DFT-PBEsol predicts that Ag<sub>2</sub>AuVS<sub>4</sub> in I-42m, tetragonal has a volume of the conventional unit cell (Z = 2) of 336.6 Å³ and a volume per atom of 21.03 Å³. r2SCAN+rVV10 gives La<sub>8</sub>CoIr<sub>3</sub> in R-3m, rhombohedral a volume of the unit cell (hexagonal axes, Z = 3) of 1103 Å³. PBE+D3(BJ) predicts that hafnium tetrachloride (HfCl<sub>4</sub>) in P2/c, monoclinic has a conventional cell volume of 272.8 Å³ and a number of atoms in the cell of 10. optB88-vdW gives SnGeO2 in P4/nmm a cell volume of 137.5 Å³, a number of formula units Z of 2 and a volume per atom of 17.19 Å³. MACE-MPA-0 (machine-learned potential) gives BaCa<sub>2</sub>P<sub>2</sub> in Cmc2<sub>1</sub>, orthorhombic a volume of the unit cell (Z = 4) of 581.4 Å³ and a volume per atom of 29.07 Å³. DFT-HSE06 gives Na<sub>2</sub>LiPS<sub>4</sub> in I-42m, tetragonal a unit cell volume of 320.0 Å³, a number of formula units Z of 2 and a volume per atom of 20.00 Å³. PET-MAD-S 1.6 (machine-learned potential) predicts that Hf2GaAl3 in R-3m has a volume of the unit cell (hexagonal axes) of 301.8 Å³ and a number of atoms in the cell of 18. DFT-r2SCAN predicts that NaAlSi<sub>2</sub>S<sub>6</sub> in Cc, monoclinic has a unit-cell volume of 972.8 Å³ and a number of atoms in the cell of 40. DFT-r2SCAN gives ScHf2Ir2PdBiSb2 in Imm2 a conventional cell volume of 384.5 Å³ and a number of atoms in the cell of 18. DFT-r2SCAN predicts that FeP<sub>2</sub>O<sub>6</sub> in I-42m, tetragonal has a unit cell volume of 640.8 Å³, a number of atoms in the cell of 36 and a volume per atom of 17.80 Å³. r2SCAN+U+rVV10 gives nickel(III) hydroxide (Ni(OH)<sub>3</sub>) in C2, monoclinic a conventional cell volume of 204.4 Å³ and a number of atoms in the cell of 28. r2SCAN+rVV10 gives cubic antiperovskite Mg<sub>3</sub>PN a volume of the conventional unit cell (5 atoms) of 71.20 Å³. DFT-r2SCAN predicts that divanadium carbide (V<sub>2</sub>C) in P-3m1, trigonal has a unit-cell volume of 32.28 Å³ and a number of formula units Z of 1. DFT-PBEsol predicts that Pd<sub>4</sub>InGa<sub>5</sub> in Cm, monoclinic has a conventional cell volume of 332.6 Å³ and a number of atoms in the cell of 20. DFT-PBEsol gives ScNbSi in Fmmm, orthorhombic a cell volume V of 412.1 Å³, a number of atoms in the cell of 24 and a volume per atom of 17.17 Å³. DFT (LDA) predicts that MgZn<sub>2</sub>O<sub>3</sub> in Immm, orthorhombic has a volume of the conventional unit cell of 122.1 Å³ and a number of formula units Z of 2.